- Tl2ScF5 (space group C2/c, No. 15): r2SCAN energy above hull 0.0 meV/atom, cohesive energy 4.69 eV/atom, density 6.38 g/cm³, formation energy with spin-orbit coupling -3.063 eV/atom